Computed values

Formula  Theory  Remark  Allen-Feldman thermal conductivity at 100 K [W m-1 K-1]  Allen-Feldman thermal conductivity at 150 K [W m-1 K-1]  Allen-Feldman thermal conductivity at 200 K [W m-1 K-1]  Allen-Feldman thermal conductivity at 250 K [W m-1 K-1]  Allen-Feldman thermal conductivity at 400 K [W m-1 K-1]  Allen-Feldman thermal conductivity at 500 K [W m-1 K-1]
a-SnZnGeSiOx (Sn:Zn:Ge:Si = 45:23:21:11)  r2SCAN+rVV10  a learned potential made the glass; this method failed its lab check; its conductivities tend to be low  0.391  0.507  0.584  0.636  0.719  0.745